First-principles data

- Li$_{3}$FeV(P$_{2}$O$_{7}$)$_{2}$ (P1): r2SCAN+U E$_{f}$ -2.5 eV atom⁻¹
- BaAgAs (P63/mmc), at 300 K: r2SCAN+rVV10 frequency at 50% cumulative lattice thermal conductivity 50 cm⁻¹, frequency at 90% cumulative lattice thermal conductivity 85 cm⁻¹
- AgAlS$_{2}$ (P3m1), mercury atom occupying an aluminum lattice site, 1-in-9 replacement: DFT (r2SCAN) unit-cell parameter a 3.560 Å, c lattice constant 6.835 Å, ⟨d$_{NN}$⟩ (dopant site, 6-fold coordination) 2.658 Å, volumetric strain based on volume per atom 2.182 %
- LaCu3S3 (R-3): DFT (r2SCAN) bulk modulus B$_{0}$ 79 GPa
- C$_{8}$H$_{16}$N$_{2}$O$_{3}$ (P$\bar{1}$): hybrid DFT (HSE06) calculated direct band gap 6.18 eV, calculated E$_{gap}$ with SO coupling 6.15 eV
- CaIr12B6 (R-3m): DFT (r2SCAN) E$_{f}$ -0.3 eV atom⁻¹
- film of cubic CaF$_{2}$(111) on orthorhombic MgTi$_{2}$O$_{5}$(001): r2SCAN+rVV10 work of separation 0.685 J/m², shortest distance across the interface 1.97 Å, interface dipole Δ 0.373 eV
- CaF$_{2}$(111) with an Ir(001) overlayer: r2SCAN+rVV10 equilibrium interfacial distance d$_{0}$ 2.34 Å